First-principles data

| Formula | Method | Remark | Refractive index n at λ = 633 nm |
|---|---|---|---|
| glassy B:H (45 at.% H, density 1.864 g/cm³) | r2SCAN with HSE06's shift | a learned potential made the glass; this method failed a lab check: refractive index | 2.556 |